[DFT-r2SCAN] Ta3Fe8Pt (space group R3m): unit cell volume (hexagonal axes) = 474.1 Å³, number of atoms in the cell = 36, volume per atom = 13.17 Å³
[DFT (LDA)] Pb₅S₃Te₂ (space group No. 139): unit cell volume = 564.0 Å³, number of formula units Z = 2